First-principles data

crystal, symmetry, theory, result
LiPd2Sn, Fm-3m, PET-OMAD-S (machine-learned potential), unit cell volume (Z = 4) 244.0 Å³; volume per atom 15.25 Å³
PtReSe4, P2/m, rev-vdW-DF2, unit cell volume 124.2 Å³; number of atoms in the cell 6
tetragonal WLaBaLiO6, "I-4, tetragonal", hybrid DFT (HSE06), unit cell volume (20 atoms) 258.4 Å³
triclinic GeSSe, "P1, triclinic", PET-OMat-S+D3(BJ) (machine-learned potential), unit cell volume 294.5 Å³; number of formula units Z 4; volume per atom 24.54 Å³
trigonal GeTa4C4Sn, "P3m1, trigonal", DFT (r2SCAN), unit cell volume 158.9 Å³; number of atoms in the cell 10
tetragonal Sn4CuIr3Ca2, "P-4m2, tetragonal", DFT (r2SCAN), unit cell volume (Z = 1) 215.1 Å³
monoclinic NpLi2NaO4, "Cm, monoclinic", DFT (r2SCAN), unit cell volume (Z = 2) 183.2 Å³
cubic K3SbTe3, "P2_13, cubic", r²SCAN+rVV10, unit cell volume (28 atoms) 1094 Å³
orthorhombic hydrogen chloride, -, PET-MAD-S 1.6+D3(BJ) (machine-learned potential), unit cell volume 146.6 Å³; number of formula units Z 4
orthorhombic CdAu5Si, "Cmcm, orthorhombic", DFT (r2SCAN), unit cell volume (Z = 4) 504.0 Å³
orthorhombic MoHf3N4, "Pmn2_1, orthorhombic", DFT (r2SCAN), unit cell volume 182.7 Å³; number of formula units Z 2
cubic InAuHf, "F-43m, cubic", DFT (r2SCAN), unit cell volume 264.9 Å³; number of atoms in the cell 12